Simulation summary

* Ga2SrTe4 [I422, tetragonal]: r2SCAN magnetic moment 0.00 μB per formula unit
* CdMnSSe [Cm, monoclinic]: PBEsol (remark: another spin order may be lower) magnetic moment 5.0 μB per formula unit
* B2LaOsRu [F222, orthorhombic]: r2SCAN magnetic moment 0.00 μB per formula unit
* FeSiSn [I4/mmm, tetragonal]: PBEsol magnetic moment 0.22 μB per formula unit
* Ga7GeNi2Y2 [I4mm, tetragonal]: r2SCAN magnetic moment 0.00 μB per formula unit
* CaCo2LaO6 [Fm-3m, cubic]: PBEsol (remark: another spin order may be lower) magnetic moment 3.88 μB per formula unit
* DyFO [R-3m, rhombohedral]: r2SCAN (remark: other calculations of this phase find no net moment) magnetic moment 5.00 μB per formula unit
* Ho4O9Ra3 [R32, rhombohedral]: r2SCAN (remark: 4f moments left out) magnetic moment 0.00 μB per formula unit
* I3Ru [P-31m, trigonal]: PBEsol+SOC magnetic moment 0.00 μB per formula unit
* FeGe2 [Fmmm, orthorhombic]: r2SCAN+rVV10 magnetic moment 0.00 μB per formula unit
* Ba2FO3V [P4/nmm, tetragonal]: r2SCAN (remark: another spin order may be lower) magnetic moment 2.00 μB per formula unit
* Al4Ge3 [C2221, orthorhombic]: r2SCAN magnetic moment 0.00 μB per formula unit
* LaScSe3 [Pnma, orthorhombic]: HSEsol magnetic moment 0.00 μB per formula unit
* BaSrAs2 [P-62m]: r2SCAN magnetic moment 0.00 μB per formula unit
* OsTa [Cmcm, orthorhombic]: PBE magnetic moment 0.00 μB per formula unit
* CuLaNdO4 [I4mm, tetragonal]: LDA (remark: another spin order may be lower) magnetic moment 2.70 μB per formula unit